Calculated properties

C14H14N2O4Zn in P-1 by r²SCAN+rVV10 → mean Bader charge (N) -1.33 e, mean Bader charge (H) 0.08 e, mean Bader charge (Zn) 1.38 e, mean Bader charge (C) 0.38 e, mean Bader charge (O) -1.28 e
GaAl6As6Sb in R3m, neutral H interstitial, 42-atom cell, from the pure elements by DFT-LDA (remark: doubtful: it includes the strain energy of another functional's geometry) → formation energy 1.50 eV